Calculations on the orthorhombic YAlO$_3$(001)/W(110) (Im-3m) interface with r2SCAN+rVV10 (remark: an idealized interface; this method failed its lab check) yield a relaxed-ion A/C of the interface of -0.7 m²/F and an added EOT (electronic + ionic response) of -0.2 Å.
Calculations on the orthorhombic SrHfO$_3$(010)/cubic Rh(100) interface with r2SCAN+rVV10 (remark: an idealized interface; this method failed its lab check) yield a relaxed-ion A/C of the interface of 0.3 m²/F and an added EOT (electronic + ionic response) of 0.1 Å.
Calculations on the cubic ZrO$_2$(111) (distorted by relaxation)/cubic Pd(111) interface with r2SCAN+rVV10 (remark: it rests on a soft mode; an idealized interface; this method failed its lab check) yield a relaxed-ion A/C of the interface of 0.8 m²/F and an added EOT (electronic + ionic response) of 0.3 Å.
Calculations on the cubic C(111)/cubic TiC(100) interface with r2SCAN+rVV10 (remark: an idealized interface; this method failed its lab check) yield a relaxed-ion A/C of the interface of -3.5 m²/F and an added EOT (electronic + ionic response) of -1.2 Å.
With r2SCAN+rVV10, we obtain for the hexagonal BeO(10-10)/cubic Pd(100) interface (remark: an idealized interface; this method failed its lab check) a relaxed-ion A/C of the interface of -1.1 m²/F and an added EOT (electronic + ionic response) of -0.4 Å.